First-principles data

Within rev-vdW-DF2, SSe2Sn2Te (space group P3m1) is found to have a cell volume of 160.0 Å³ and a number of formula units Z of 1. Within DFT (r2SCAN), rock-salt cadmium oxide is found to have a cell volume V of 104.2 Å³ and a number of atoms in the cell of 8. Heusler Pd2MnAl (space group Fm-3m) was studied in DFT (r2SCAN), where its cell volume (16 atoms) equals 232.6 Å³. NbSe8W3 (space group Pmm2) was studied in r2SCAN+rVV10, where its conventional cell volume (12 atoms) equals 252.7 Å³ and its volume per atom equals 21.06 Å³. Within HSE06+D3, ZrGeSeTe3 (space group Cmc21) is found to have a unit cell volume of 702.3 Å³, a number of formula units Z of 4 and a volume per atom of 29.26 Å³. Within HSE06+D3(BJ), TaO2 (space group P-3m1) is found to have a cell volume (Z = 1) of 36.17 Å³ and a volume per atom of 12.06 Å³. Within DFT (r2SCAN), CaHf4N6 (space group Cmcm) is found to have a cell volume V of 556.2 Å³, a number of formula units Z of 4 and a volume per atom of 12.64 Å³. BiSc3Se6 (space group Pm) was studied in HSE06+D3(BJ), where its volume of the conventional unit cell (10 atoms) equals 239.2 Å³. Within DFT (r2SCAN), B6CuSe2 (space group Aea2) is found to have a volume of the unit cell of 902.9 Å³, a number of formula units Z of 8 and a volume per atom of 12.54 Å³. dizirconium silicide (space group P-62m) was studied in DFT (r2SCAN), where its volume of the unit cell equals 178.5 Å³, its number of atoms in the cell equals 9 and its volume per atom equals 19.83 Å³. Within SevenNet-0 (machine-learned potential), SrCaHfBiO6 (space group Cm) is found to have a conventional cell volume (20 atoms) of 293.2 Å³ and a volume per atom of 14.66 Å³. GaIr4Pr (space group Pmma) was studied in DFT (r2SCAN), where its unit-cell volume equals 421.0 Å³, its number of formula units Z equals 4 and its volume per atom equals 17.54 Å³.